{"formula": "CsAg2MnCl6", "sg": "P-1", "xc": "r²SCAN+U+rVV10", "energy above hull [meV/atom]": 71, "states at Fermi level [per eV per atom]": 0.39, "unenhanced Sommerfeld coefficient [mJ/(mol K²)]": 9.1, "density [g/cm³]": 3.37}
{"formula": "Ta2RuB2", "sg": "P4/mbm", "xc": "DFT (r2SCAN)", "energy above hull [meV/atom]": 38, "cohesive energy [eV/atom]": 7.64, "states at Fermi level [per eV per atom]": 0.35, "unenhanced Sommerfeld coefficient [mJ/(mol K²)]": 4.10, "density [g/cm³]": 13.68, "formation energy with spin-orbit coupling [eV/atom]": -0.729}
{"formula": "HfTiC2", "sg": "No. 123", "xc": "DFT (r2SCAN)", "energy above hull [meV/atom]": 66, "cohesive energy [eV/atom]": 7.54, "states at Fermi level [per eV per atom]": 0.12, "unenhanced Sommerfeld coefficient [mJ/(mol K²)]": 1.16, "density [g/cm³]": 9.11, "formation energy with spin-orbit coupling [eV/atom]": -0.969}
{"formula": "Fe2TaSn", "sg": "No. 225", "xc": "DFT (r2SCAN)", "energy above hull [meV/atom]": 51, "cohesive energy [eV/atom]": 5.15, "states at Fermi level [per eV per atom]": 0.31, "unenhanced Sommerfeld coefficient [mJ/(mol K²)]": 2.92, "density [g/cm³]": 11.63, "formation energy with spin-orbit coupling [eV/atom]": -0.010}
{"formula": "Sc4Pd2AgZn", "sg": "No. 166", "xc": "DFT (r2SCAN)", "energy above hull [meV/atom]": 15, "cohesive energy [eV/atom]": 4.19, "states at Fermi level [per eV per atom]": 0.63, "unenhanced Sommerfeld coefficient [mJ/(mol K²)]": 11.92, "density [g/cm³]": 6.35}
{"formula": "Ta2RuPd", "sg": "No. 123", "xc": "DFT (r2SCAN)", "energy above hull [meV/atom]": 130, "cohesive energy [eV/atom]": 6.86, "states at Fermi level [per eV per atom]": 0.70, "unenhanced Sommerfeld coefficient [mJ/(mol K²)]": 6.60, "density [g/cm³]": 14.77, "formation energy with spin-orbit coupling [eV/atom]": -0.283}
{"formula": "AuSn2As3", "sg": "No. 9", "xc": "r²SCAN+rVV10", "energy above hull [meV/atom]": 58, "cohesive energy [eV/atom]": 3.35, "states at Fermi level [per eV per atom]": 0.07, "unenhanced Sommerfeld coefficient [mJ/(mol K²)]": 1.08, "density [g/cm³]": 6.72, "formation energy with spin-orbit coupling [eV/atom]": -0.032}
{"formula": "Er5Au2Sb", "sg": "No. 140", "xc": "DFT (r2SCAN)", "remark": "4f levels left out", "energy above hull [meV/atom]": 10, "states at Fermi level [per eV per atom]": 0.75, "unenhanced Sommerfeld coefficient [mJ/(mol K²)]": 14.16, "density [g/cm³]": 11.05, "formation energy with spin-orbit coupling [eV/atom]": -0.896}